Simulation summary

When the Lu 4d core level of Ba3Lu4O9 [R32] (reference: lutetium, in space group 194) is calculated with r2SCAN meta-GGA, the chemical shift of the core level is -1.70 eV, the initial-state shift is -3.57 eV and the relaxation contribution to the binding energy shift is 1.87 eV.